DFT results

We ran PET-OMAD-S (machine-learned potential) on HfTa₄C₅ (C2/m, no. 12) and found that its conventional cell volume (20 atoms) is 223.1 Å³ and its volume per atom is 11.15 Å³.
We ran DFT (PBEsol) on Mn₈Pd (I4/mmm, no. 139) and found that its unit cell volume is 195.4 Å³ and its number of atoms in the cell is 18.
When Tl3CeSb2S6 (C2/m) is calculated with r2SCAN+rVV10, the volume of the conventional unit cell (24 atoms) is 632.6 Å³ and the volume per atom is 26.36 Å³.
When ZnNi₃Y₃ (Cmcm, no. 63) is calculated with DFT (r2SCAN), the unit cell volume (Z = 4) is 526.1 Å³.
We ran DFT-LDA on 1T-PtSe₂ (P-3m1, no. 164) and found that its unit cell volume is 57.48 Å³, its number of formula units Z is 1 and its volume per atom is 19.16 Å³.
We ran r2SCAN+rVV10 on ScCuBaTeSe₂ (Cmcm, no. 63) and found that its unit cell volume (Z = 4) is 625.7 Å³ and its volume per atom is 26.07 Å³.
When CrRaS₂ (P4/nmm, no. 129) is calculated with DFT (PBEsol), the unit cell volume (8 atoms) is 192.3 Å³ and the volume per atom is 24.03 Å³.
We ran PET-OMat-S (machine-learned potential) on HgBe4SSe4 (R3m) and found that its conventional cell volume (hexagonal axes, 30 atoms) is 567.1 Å³.
When VB₃ (R-3m, no. 166) is calculated with DFT (r2SCAN), the unit cell volume (hexagonal axes) is 201.5 Å³ and the number of formula units Z is 6.
We ran r2SCAN+rVV10 on HfLa₃Rb₃Te₈ (R-3m, no. 166) and found that its volume of the conventional unit cell (hexagonal axes) is 1863 Å³ and its number of formula units Z is 3.
When Sn₂Cs₃I₄Cl₃ (Imm2, no. 44) is calculated with r2SCAN+rVV10, the unit cell volume (24 atoms) is 1033 Å³ and the volume per atom is 43.03 Å³.
We ran PET-OMAD-S (machine-learned potential) on HfSnO₄ (Cc, no. 9) and found that its conventional cell volume (24 atoms) is 694.3 Å³.